DFT results

CrPt12In3 in P4/mmm
functional: r²SCAN
number of electrons in occupied 5p states per In atom: 2.1
centroid of the occupied In 5p PDOS (EF = 0): -4.78 eV

Ta3Ti4Al3Ca10Si10O50 in P-1, No. 2
functional: r²SCAN
number of electrons in occupied 3p states per Si atom: 0.9
centroid of the occupied Si 3p PDOS (E_VBM = 0): -4.13 eV
number of electrons in occupied 2p states per O atom: 5.1
centroid of the occupied O 2p PDOS (E_VBM = 0): -2.38 eV

CuPd12Hf3 in P4/mmm, No. 123
functional: r²SCAN
number of electrons in occupied 5d states per Hf atom: 2.7
centroid of the occupied Hf 5d PDOS (EF = 0): -3.27 eV
number of electrons in occupied 4d states per Pd atom: 9.3
centroid of the occupied Pd 4d PDOS (EF = 0): -3.02 eV
number of electrons in occupied 3d states per Cu atom: 9.8
centroid of the occupied Cu 3d PDOS (EF = 0): -1.89 eV

TaZr3Te8 in R-3m, No. 166
functional: r²SCAN+rVV10
number of electrons in occupied 4d states per Zr atom: 2.9
number of electrons in occupied 5d states per Ta atom: 3.9
centroid of the occupied Ta 5d PDOS (EF = 0): -2.96 eV
number of electrons in occupied 5s states per Te atom: 1.8
centroid of the occupied Te 5s PDOS (EF = 0): -11.26 eV
number of electrons in occupied 5p states per Te atom: 4.3

SnGaV in Pnma, No. 62
functional: r²SCAN
number of electrons in occupied 5s states per Sn atom: 1.4
centroid of the occupied Sn 5s PDOS (EF = 0): -7.32 eV
number of electrons in occupied 5p states per Sn atom: 2.6
centroid of the occupied Sn 5p PDOS (EF = 0): -3.06 eV

K2NaTlF6 in Fm-3m
functional: r²SCAN
number of electrons in occupied 2p states per F atom: 5.7
centroid of the occupied F 2p PDOS (E_VBM = 0): -1.12 eV

Bi2RhMg in P-3m1, No. 164
functional: r²SCAN
number of electrons in occupied 4d states per Rh atom: 8.6
centroid of the occupied Rh 4d PDOS (EF = 0): -2.35 eV
number of electrons in occupied 6s states per Bi atom: 1.8
centroid of the occupied Bi 6s PDOS (EF = 0): -11.15 eV
number of electrons in occupied 6p states per Bi atom: 3.5
centroid of the occupied Bi 6p PDOS (EF = 0): -2.98 eV

Sn2Pt2ScLa in P-3m1, No. 164
functional: r²SCAN
number of electrons in occupied 5d states per Pt atom: 9.0
centroid of the occupied Pt 5d PDOS (EF = 0): -3.49 eV
number of electrons in occupied 5s states per Sn atom: 1.4
centroid of the occupied Sn 5s PDOS (EF = 0): -7.99 eV
number of electrons in occupied 5p states per Sn atom: 3.0
centroid of the occupied Sn 5p PDOS (EF = 0): -2.99 eV

Ga2CoLa6 in P-62m, No. 189
functional: r²SCAN
number of electrons in occupied 4s states per Ga atom: 1.2
centroid of the occupied Ga 4s PDOS (EF = 0): -5.76 eV
number of electrons in occupied 4p states per Ga atom: 2.0
centroid of the occupied Ga 4p PDOS (EF = 0): -1.23 eV

LaBaF6 in P-1, No. 2
functional: r²SCAN
number of electrons in occupied 5p states per Ba atom: 5.9
centroid of the occupied Ba 5p PDOS (E_VBM = 0): -8.24 eV
number of electrons in occupied 5d states per La atom: 0.9
centroid of the occupied La 5d PDOS (E_VBM = 0): -1.87 eV
number of electrons in occupied 4f states per La atom: 0.2
centroid of the occupied La 4f PDOS (E_VBM = 0): -1.09 eV

Ca3Ga2Sb4 in C2/c
functional: r²SCAN+rVV10
number of electrons in occupied 4s states per Ga atom: 1.1
centroid of the occupied Ga 4s PDOS (E_VBM = 0): -7.65 eV
number of electrons in occupied 4p states per Ga atom: 2.1
number of electrons in occupied 5s states per Sb atom: 1.6
centroid of the occupied Sb 5s PDOS (E_VBM = 0): -9.58 eV
number of electrons in occupied 5p states per Sb atom: 4.2

Sc5GeBi2 in Pnma, No. 62
functional: r²SCAN
number of electrons in occupied 6s states per Bi atom: 1.6
centroid of the occupied Bi 6s PDOS (EF = 0): -11.66 eV
number of electrons in occupied 6p states per Bi atom: 4.0
centroid of the occupied Bi 6p PDOS (EF = 0): -3.25 eV